DFT results

When zinc germanium diarsenide [P-4m2] is calculated with DFT-r2SCAN, the interband contribution to ε_2 at 0.5 eV is 3.4, the interband contribution to ε_2 at 0.75 eV is 4.0, the interband contribution to ε_2 at 1 eV is 4.8, the interband contribution to ε_2 at 1.25 eV is 7.1, the interband contribution to ε_2 at 1.5 eV is 7.0 and the interband contribution to ε_2 at 2 eV is 6.4.
When TiMn2Ga4 [I4/mmm] is calculated with DFT-r2SCAN, the interband contribution to ε_2 at 3 eV is 17 and the interband contribution to ε_2 at 5 eV is 12.
When In₆Ag₆La [Immm] is calculated with DFT-r2SCAN, the interband contribution to ε_2 at 3 eV is 13 and the interband contribution to ε_2 at 5 eV is 3.7.
We ran DFT-r2SCAN on Pt9AuAl2 [P4/mmm] and found that its interband contribution to ε_2 at 0.5 eV is 94, its interband contribution to ε_2 at 0.75 eV is 61, its interband contribution to ε_2 at 1 eV is 38, its interband contribution to ε_2 at 1.25 eV is 30, its interband contribution to ε_2 at 1.5 eV is 30 and its interband contribution to ε_2 at 2 eV is 31.
When Nb4Ru4Ir5 [I4/m] is calculated with DFT-r2SCAN, the interband contribution to ε_2 at 0.5 eV is 106, the interband contribution to ε_2 at 0.75 eV is 66, the interband contribution to ε_2 at 1 eV is 56, the interband contribution to ε_2 at 1.25 eV is 45, the interband contribution to ε_2 at 1.5 eV is 43 and the interband contribution to ε_2 at 2 eV is 41.
We ran DFT-r2SCAN on Ru₃Pr₂Ge₅ [Ibam] and found that its interband contribution to ε_2 at 0.5 eV is 44, its interband contribution to ε_2 at 0.75 eV is 35, its interband contribution to ε_2 at 1 eV is 28, its interband contribution to ε_2 at 1.25 eV is 25, its interband contribution to ε_2 at 1.5 eV is 18 and its interband contribution to ε_2 at 2 eV is 18.
We ran r2SCAN+rVV10 on Bi₂Au₄Sr₃ [C2/m] and found that its interband contribution to ε_2 at 0.5 eV is 29, its interband contribution to ε_2 at 0.75 eV is 18, its interband contribution to ε_2 at 1 eV is 14, its interband contribution to ε_2 at 1.25 eV is 9.9, its interband contribution to ε_2 at 1.5 eV is 8.8 and its interband contribution to ε_2 at 2 eV is 20.
We ran DFT-r2SCAN on Zn₂Ni₃Ti₂ [R-3m] and found that its interband contribution to ε_2 at 3 eV is 19 and its interband contribution to ε_2 at 5 eV is 9.6.
When InTi₃H [Pm-3m] is calculated with DFT-r2SCAN, the interband contribution to ε_2 at 0.5 eV is 73, the interband contribution to ε_2 at 0.75 eV is 45, the interband contribution to ε_2 at 1 eV is 38, the interband contribution to ε_2 at 1.25 eV is 32, the interband contribution to ε_2 at 1.5 eV is 29 and the interband contribution to ε_2 at 2 eV is 21.
When SnYb [P4/mmm] is calculated with DFT-r2SCAN, the interband contribution to ε_2 at 3 eV is 12 and the interband contribution to ε_2 at 5 eV is 6.7.
We ran DFT-r2SCAN on ZnCuHf₂ [Amm2] and found that its interband contribution to ε_2 at 3 eV is 7.1 and its interband contribution to ε_2 at 5 eV is 8.9.
We ran DFT-r2SCAN on SnAuP₂ [C2/m] and found that its interband contribution to ε_2 at 0.5 eV is 11, its interband contribution to ε_2 at 0.75 eV is 13, its interband contribution to ε_2 at 1 eV is 14, its interband contribution to ε_2 at 1.25 eV is 18, its interband contribution to ε_2 at 1.5 eV is 18 and its interband contribution to ε_2 at 2 eV is 16.